Simulation summary

SrP3 (C2/m), neutral phosphorus vacancy defect, 8j site at (0.14, 0.25, 0.82), P-rich conditions by r2SCAN -> energy of formation with atoms fixed at their unrelaxed positions 1.72 eV, net magnetic moment change Δμ 0.0 μ_B